DFT results

Formula  Symmetry  Method  Result
CaMgAuSi₂  I-4m2  r2SCAN+rVV10  volume of the conventional unit cell (10 atoms) 191.1 Å³
Mg₄CdO₅  Immm  PBE  volume of the conventional unit cell 210.1 Å³; number of formula units Z 2
CsLuSn₂O₆  I-42m  PBEsol  unit-cell volume (Z = 2) 267.7 Å³
Pb3ZrTiRuO9  Amm2  r²SCAN  unit cell volume (Z = 2) 395.1 Å³
CdGa₄As₄Se  R3m  HSE06+D3  unit-cell volume (hexagonal axes) 690.6 Å³; number of atoms in the cell 30
Cs₃PuO₄(OH)₂·3H₂O  C2/c  r²SCAN  unit cell volume (Z = 4) 1152 Å³; volume per atom 13.72 Å³
TbHfF7  Imma  PBE  unit-cell volume (Z = 4) 774.0 Å³
YPd₂Be₂  P4/mmm  r²SCAN  conventional cell volume (5 atoms) 75.50 Å³; volume per atom 15.10 Å³
Ba₃EuO₃Cl₃  R3  r²SCAN  conventional cell volume (hexagonal axes) 770.4 Å³; number of atoms in the cell 30
CuBO₂  I-42d  r²SCAN  volume of the conventional unit cell 128.3 Å³; number of atoms in the cell 16; volume per atom 8.020 Å³
Sr₃HfMn₂O₉  P-3m1  r²SCAN  unit cell volume (15 atoms) 177.1 Å³
Hf4SnS3Se7  P3m1  PET-MAD-S 1.6+D3(BJ) (machine-learned potential)  conventional cell volume (15 atoms) 366.7 Å³; volume per atom 24.44 Å³
RhZnAl₂  Cmme  r²SCAN  cell volume (16 atoms) 221.9 Å³
Ba2SiS4  P21/c  r2SCAN+rVV10  cell volume 744.2 Å³; number of atoms in the cell 28; volume per atom 26.58 Å³
LaCoIrGe₂  I-4m2  PBEsol  cell volume 175.1 Å³; number of formula units Z 2
Cu₂ZnSnS₄  I-42m  MACE-MPA-0 (machine-learned potential)  unit cell volume 326.6 Å³; number of atoms in the cell 16
KNbCl₆  I-4m2  PBE+D3(BJ)  volume of the conventional unit cell (16 atoms) 472.2 Å³
Ti₂TaVSi₄  Pmm2  PBE  conventional cell volume (8 atoms) 116.8 Å³; volume per atom 14.60 Å³
3R-WSe₂  R3m  GFN1-xTB (tight binding)  volume of the conventional unit cell (hexagonal axes, 9 atoms) 168.8 Å³
CaAg₂RhF₈  P2/m  r²SCAN  unit cell volume 167.5 Å³; number of atoms in the cell 12
Li₂CaGeO₄  I-42m  r²SCAN  unit cell volume 172.8 Å³; number of formula units Z 2
BaZnAsH  P3m1  AM05  cell volume V (Z = 1) 81.01 Å³; volume per atom 20.25 Å³
galena (PbS)  Fm-3m  AM05  unit cell volume (Z = 4) 207.7 Å³
InGaP2  P3m1  PBEsol  unit-cell volume 90.71 Å³; number of atoms in the cell 4
Ba₃ZnNb₂O₉  P-3m1  r²SCAN  cell volume V (Z = 1) 206.4 Å³; volume per atom 13.76 Å³
CdGeN₂  I-42d  r²SCAN  unit cell volume 208.8 Å³; number of formula units Z 4
Zr₈N₅  P-4m2  r²SCAN  volume of the conventional unit cell 194.6 Å³; number of formula units Z 1; volume per atom 14.97 Å³
Hg₃CdSe₂Te₂  R3m  Stillinger-Weber (force field)  unit cell volume (hexagonal axes) 738.1 Å³; number of atoms in the cell 24; volume per atom 30.75 Å³
TaWS2Se2  P-6m2  PBE+D3(BJ)  unit-cell volume (6 atoms) 115.5 Å³
Cs₃RbCl₄  Cmmm  r2SCAN+rVV10  unit-cell volume 638.4 Å³; number of formula units Z 2
Ag2Si2O5  Pbcn  r²SCAN  conventional cell volume 505.4 Å³; number of atoms in the cell 36
Ba₄Pt₂Ag₅  P2/m  r²SCAN  unit-cell volume (Z = 1) 323.7 Å³; volume per atom 29.43 Å³